First-principles data

Cs2Ac2PuO6 (space group C2/m, No. 12); r²SCAN+U; Pu–O nearest-neighbor distance 2.23 angstrom; Ac–O nearest-neighbor distance 2.48 angstrom; Cs–O nearest-neighbor distance 3.11 angstrom